[DFT-r2SCAN] Ca3Ni4Si4N3 [I4/mmm, No. 139]: absorption cross section per particle volume (C_abs/V) for a small sphere immersed in water, 400 to 700 nm = 21 μm²/μm³, absorption cross section per particle volume (C_abs/V) for a small sphere immersed in water, 700 to 1350 nm = 13 μm²/μm³